First-principles data

- kawazulite (Bi2Te2Se), conduction electrons: r²SCAN + SOC (remark: The undoped crystal's own electrons and holes change the coefficient by 10 μV/K or more up to 10¹⁸ per cm³ at 300 K, up to 10¹⁹ at 600 K and up to 10²⁰ at 900 K, and the second set's often at heavier doping and lower temperature too. Those values hang on the gap, and on giving electrons and holes the same relaxation time. r2SCAN usually makes a gap too narrow. HSE06 gives these bands a gap of 0.27 eV) thermopower S with 1e+18 carriers/cm³ at 300 K -319 μV K⁻¹, thermopower S with 1e+19 carriers/cm³ at 300 K -165 μV K⁻¹, thermopower S with 1e+20 carriers/cm³ at 300 K -53 μV K⁻¹
- Hf2UBa3O9 in P-3m1: r²SCAN+U shifted to the HSE06 gap computed excess of the optical onset over the energy gap 0.06 eV, threshold energy for direct absorption of 10 per micrometer 5.88 eV, α_direct at λ = 589 nm 0.00 per μm, photovoltaic efficiency limit of a 0.5 μm film from direct optical transitions 15.3 %
- In2CaSb in P4/mmm, Mössbauer signal from 121Sb nuclei: r²SCAN+rVV10 chemical isomer shift of antimony with respect to InSb -1.20 mm/s, eQV_zz(Sb) -11.14 mm/s, V_zz(Sb) 25.4 ×10²¹ V/m², η_Q(Sb) 0.00
- stannite ZnCu2SiTe4 in I-42m, (001)-oriented surface: DFT (r2SCAN) surface formation energy 0.4 J/m2
- C2H6S2 in P2_1/c: r²SCAN + SOC r²SCAN bandgap including SOC 3.95 eV
- RbNbAsO5Cl in P4/nmm, Mo substituting for Nb, 1 in 4: vdW-DF-cx M_tot per cell 1 μB, largest single-site spin moment (m_max) 0.754 μB
- CrCaTlCl6 in P-31c: hybrid DFT (HSE06) computed smallest direct gap 3.13 eV, computed band gap including spin-orbit coupling 3.08 eV
- CuPtCa2 in Amm2: DFT (r2SCAN) density of states at the Fermi level with spin-orbit coupling 0.35 per eV per atom, cohesive energy per atom with spin-orbit coupling (SOC) 3.89 eV per atom
- Al4PdIr3 in P4/mmm: DFT (r2SCAN) η_Q(Pd) 0.00, Pd quadrupolar coupling constant C_Q (absolute value) 5.47 MHz, Pd NQR frequency ν_NQR (highest line) 1.64 MHz, V_zz(Al) -0.54 ×10²¹ V/m², η_Q(Al) 0.95
- Hg3Mg8GeS12 in P1, (11-1)-oriented surface: DFT (r2SCAN) surface formation energy 0.5 J/m2
- Al2BeSiN4 in I-42m, Si vacancy: r²SCAN with HSE06 band edges zero-phonon energy for electron capture at a centre of charge +2 2.57 eV, structural relaxation energy after a defect of charge +2 captures an electron 0.91 eV, average phonon energy for electron capture in charge state +2 66 meV, lower bound on the electron–phonon coupling strength (Huang–Rhys S) for electron capture at defect charge +2 13.7, classical nonradiative multiphonon (NMP) barrier for electron capture in charge state +2 0.76 eV, free-to-bound emission peak (radiative electron capture, initial q = +2) 1.66 eV
- alpha-rhombohedral B: DFT (r2SCAN) computed smallest direct gap 2.04 eV [measured: B (amorphous): smallest direct gap = 2.08 eV (298 K, onset of direct absorption, tentative assignment, 0.37 um film, optical absorption)]